DFT results

[r2SCANh] CuAlTe2 (I-42d): unit cell volume (16 atoms) = 437.8 Å³